With DFT (r2SCAN), we obtain for Zr2Os3Zn (P63/mmc) a shear modulus of elasticity of 65 GPa and an E-modulus of 179 GPa.
With r2SCAN+rVV10, we obtain for Bi3Te2Se2 (C2/m, No. 12) a shear modulus of elasticity of 7.3 GPa, an E-modulus of 20.2 GPa, a ν of 0.38, a volumetric mass density of 7.19 g/cm^3, a B of 27.1 GPa and a universal anisotropic index of 1.9.
Calculations on AuAlS2 (P6_3/mmc, No. 194) with r2SCAN+rVV10 yield a shear modulus of elasticity of 33 GPa and an E-modulus of 89 GPa.
Calculations on K2NaAlSb2 (Ibam, No. 72) with r2SCAN+rVV10 yield a shear modulus of elasticity of 13.0 GPa, an E-modulus of 32.7 GPa, a ν of 0.26, a volumetric mass density of 3.23 g/cm^3, a B of 22.3 GPa and a universal anisotropic index of 0.45.
Calculations on ZrTi3 (Pmmn) with DFT (r2SCAN) yield a shear modulus of elasticity of 44.7 GPa, an E-modulus of 118 GPa, a ν of 0.32, a volumetric mass density of 5.17 g/cm^3, a B of 109 GPa and a universal anisotropic index of 0.05.
Calculations on CoGa7Si8O28 (P1, No. 1) with DFT (r2SCAN) yield a shear modulus of elasticity of 70 GPa and an E-modulus of 177 GPa.
With DFT (r2SCAN), we obtain for Ba3TeO6 (P2_1/c, No. 14) a shear modulus of elasticity of 34 GPa and an E-modulus of 91 GPa.
Calculations on FeSi-type RhSi with DFT (r2SCAN) yield a shear modulus of elasticity of 95 GPa and an E-modulus of 253 GPa.
With DFT (r2SCAN), we obtain for Y10Ge3Te3 (P-62m) a shear modulus of elasticity of 41.5 GPa, an E-modulus of 104 GPa, a ν of 0.25, a volumetric mass density of 5.92 g/cm^3, a B of 69.4 GPa and a universal anisotropic index of 0.08.
With r2SCAN+rVV10, we obtain for monoclinic AlNbO4 a shear modulus of elasticity of 82 GPa and an E-modulus of 216 GPa.
With DFT (r2SCAN), we obtain for PaCu4Al2 (I4/mmm, No. 139) a shear modulus of elasticity of 65 GPa and an E-modulus of 170 GPa.
With r2SCAN+rVV10, we obtain for Na2UO4 (P4/mmm, No. 123) a shear modulus of elasticity of 20 GPa and an E-modulus of 52 GPa.
Calculations on SrLaFeSnO6 (Pc, No. 7) with r2SCAN+U yield a shear modulus of elasticity of 81 GPa and an E-modulus of 209 GPa.
With DFT (r2SCAN), we obtain for LaIr2GaSn (P4/nmm, No. 129) a shear modulus of elasticity of 29.6 GPa, an E-modulus of 82.9 GPa, a ν of 0.40, a volumetric mass density of 11.5 g/cm^3, a B of 139 GPa and a universal anisotropic index of 0.11.
With r2SCAN+rVV10, we obtain for C10H8N2O4Zn (P-1, No. 2) a shear modulus of elasticity of 7.4 GPa, an E-modulus of 19.2 GPa, a ν of 0.29, a volumetric mass density of 1.98 g/cm^3, a B of 15.1 GPa and a universal anisotropic index of 5.3.
Calculations on CrAlP (I4mm) with DFT (r2SCAN) yield a shear modulus of elasticity of 151 GPa, an E-modulus of 348 GPa, a ν of 0.15, a volumetric mass density of 5.00 g/cm^3, a B of 164 GPa and a universal anisotropic index of 0.43.
With DFT (r2SCAN), we obtain for MgSnN2 (Pna2_1, No. 33) a shear modulus of elasticity of 67 GPa and an E-modulus of 171 GPa.
Calculations on ScSeS (P-1, No. 2) with DFT (r2SCAN) yield a shear modulus of elasticity of 32.5 GPa, an E-modulus of 82.0 GPa, a ν of 0.26, a volumetric mass density of 4.02 g/cm^3, a B of 55.2 GPa and a universal anisotropic index of 0.94.
With DFT (r2SCAN), we obtain for RbOs2O6 (Fd-3m, No. 227) a shear modulus of elasticity of 85 GPa and an E-modulus of 211 GPa.
Calculations on BaGd2NiO5 (Immm, No. 71) with r2SCAN+U yield a shear modulus of elasticity of 70.4 GPa, an E-modulus of 181 GPa, a ν of 0.28, a volumetric mass density of 7.73 g/cm^3, a B of 139 GPa and a universal anisotropic index of 0.60.
Calculations on BaRu2Ge2B (P4/mmm, No. 123) with DFT (r2SCAN) yield a shear modulus of elasticity of 68.9 GPa, an E-modulus of 167 GPa, a ν of 0.21, a volumetric mass density of 7.41 g/cm^3, a B of 78.8 GPa and a universal anisotropic index of 1.4.
Calculations on Sr3Mg4In4 (Immm, No. 71) with DFT (r2SCAN) yield a shear modulus of elasticity of 23.1 GPa, an E-modulus of 56.9 GPa, a ν of 0.23, a volumetric mass density of 4.22 g/cm^3, a B of 35.5 GPa and a universal anisotropic index of 0.41.
With DFT (r2SCAN), we obtain for YIn2Pb (P4/mmm, No. 123) a shear modulus of elasticity of 22 GPa and an E-modulus of 58 GPa.
Calculations on NaSr2Pd (C2/m) with DFT (r2SCAN) yield a shear modulus of elasticity of 8 GPa and an E-modulus of 20 GPa.
With DFT (r2SCAN), we obtain for BaSr2LaIn4 (R-3m, No. 166) a shear modulus of elasticity of 17.5 GPa, an E-modulus of 44.7 GPa, a ν of 0.28, a volumetric mass density of 5.56 g/cm^3, a B of 33.4 GPa and a universal anisotropic index of 2.3.
With DFT (r2SCAN), we obtain for Y4CS (P2/m) a shear modulus of elasticity of 31.8 GPa, an E-modulus of 81.3 GPa, a ν of 0.28, a volumetric mass density of 4.46 g/cm^3, a B of 60.8 GPa and a universal anisotropic index of 1.6.
Calculations on Co3NiAlSi3 (P2_1, No. 4) with DFT (r2SCAN) yield a shear modulus of elasticity of 123 GPa and an E-modulus of 310 GPa.
Calculations on Re3Ir (P6_3/mmc, No. 194) with DFT (r2SCAN) yield a shear modulus of elasticity of 216 GPa and an E-modulus of 545 GPa.
Calculations on NbWS4 (Pm) with r2SCAN+rVV10 yield a shear modulus of elasticity of 38 GPa and an E-modulus of 93 GPa.
With DFT (r2SCAN), we obtain for PbUSiO6·H2O (P21/c) a shear modulus of elasticity of 34.8 GPa, an E-modulus of 89.4 GPa, a ν of 0.28, a volumetric mass density of 6.47 g/cm^3, a B of 64.9 GPa and a universal anisotropic index of 0.79. As measured, it has a density of 6.534 g/cm³ (kasolite, single crystal, X-ray density).
With DFT (r2SCAN), we obtain for Cu2HgTiTe4 (P-42m, No. 111) a shear modulus of elasticity of 17 GPa and an E-modulus of 42 GPa.
Calculations on BaSn2Cl6 (P-31m) with r2SCAN+rVV10 yield a shear modulus of elasticity of 6 GPa and an E-modulus of 17 GPa.